Simulation summary

MgAg5Zn4 in P4/mmm by DFT-r2SCAN → magnetic moment per atom 0.0 μB/atom
NaSmSe2(11-20) in R-3m, No. 166, t_film = 4.2 Å by DFT-r2SCAN → magnetic moment per atom 1.2 μB/atom
Mg8HfSi7F48 in R-3, No. 148 by DFT-r2SCAN → magnetic moment per atom 0.0 μB/atom
CoRh4Pt5 in Pmmm by DFT-r2SCAN → magnetic moment per atom 0.0 μB/atom